Simulation summary

r²SCAN gives LuCuOS [R-3m] a unit-cell volume (hexagonal axes) of 353.4 Å³ and a number of formula units Z of 6. GGA-PBEsol gives WCrO6 (tungsten chromium oxide) [P4cc] a unit-cell volume (16 atoms) of 198.0 Å³ and a volume per atom of 12.37 Å³. GGA-PBEsol gives Ga3PAs2 [P3m1] a unit-cell volume (Z = 1) of 130.8 Å³ and a volume per atom of 21.81 Å³. TPSS predicts that Bi2Sb2SeTe5 [Pm] has a unit-cell volume of 338.2 Å³, a number of formula units Z of 1 and a volume per atom of 33.82 Å³. r²SCAN+rVV10 gives BiSc3Te2 (bismuth scandium telluride) [Cmcm] a unit-cell volume of 625.7 Å³ and a number of formula units Z of 4. r²SCAN predicts that intermetallic YPtAu2 [Cmcm] has a unit-cell volume of 320.2 Å³, a number of atoms in the cell of 16 and a volume per atom of 20.01 Å³. r²SCAN gives intermetallic MoIr2 [Cmcm] a unit-cell volume of 174.1 Å³ and a number of formula units Z of 4. GGA-PBE predicts that SiZrCN [P4/mmm] has a unit-cell volume of 44.97 Å³ and a number of atoms in the cell of 4. r²SCAN predicts that intermetallic Lu2Co3Al [R-3m] has a unit-cell volume (hexagonal axes) of 283.0 Å³ and a number of formula units Z of 3. r²SCANh gives Ba2HFBr2 [P-4m2] a unit-cell volume (6 atoms) of 152.2 Å³. r²SCAN+rVV10 gives Fr2CuScCl6 (francium copper scandium chloride) [Fm-3m] a unit-cell volume of 1051 Å³, a number of atoms in the cell of 40 and a volume per atom of 26.28 Å³. DFT-LDA gives 2H delafossite silver cobalt oxide a unit-cell volume (8 atoms) of 83.63 Å³. r²SCAN+rVV10 gives TlInBr3 [P21/c] a unit-cell volume (Z = 4) of 697.2 Å³. r²SCAN predicts that SrPbTe2 (strontium lead telluride) [P4/mmm] has a unit-cell volume (4 atoms) of 145.5 Å³. GGA-PBEsol gives α-chromium a unit-cell volume of 22.24 Å³, a number of atoms in the cell of 2 and a volume per atom of 11.12 Å³. r²SCAN+rVV10 predicts that PbLu3Bi8Sc4Te24 [R3m] has a unit-cell volume (hexagonal axes, 120 atoms) of 3997 Å³. PET-OMat-S (machine-learned potential) predicts that intermetallic SrPd3Cu2 [P6/mmm] has a unit-cell volume of 107.4 Å³, a number of atoms in the cell of 6 and a volume per atom of 17.91 Å³. MACE-MPA-0 (machine-learned potential) predicts that intermetallic RhCo2Ni [Pmm2] has a unit-cell volume (4 atoms) of 47.65 Å³. r²SCAN gives Li3CuB2 (lithium copper boride) [P3m1] a unit-cell volume (Z = 1) of 74.16 Å³ and a volume per atom of 12.36 Å³. BLYP predicts that MgCdS2 [P-4m2] has a unit-cell volume of 102.1 Å³ and a number of formula units Z of 1. r²SCAN predicts that intermetallic TiV2Tc2 [R-3m] has a unit-cell volume (hexagonal axes) of 210.6 Å³ and a number of formula units Z of 3. DFT-LDA gives Mg2Cd3S5 (magnesium cadmium sulfide) [R-3m] a unit-cell volume (hexagonal axes) of 559.7 Å³ and a number of formula units Z of 3. HSEsol predicts that Al3Se2S2 [C2/m] has a unit-cell volume of 258.5 Å³ and a number of formula units Z of 2. r²SCAN+D3(BJ) gives Sn3Ge2C [I-4m2] a unit-cell volume (Z = 2) of 285.7 Å³.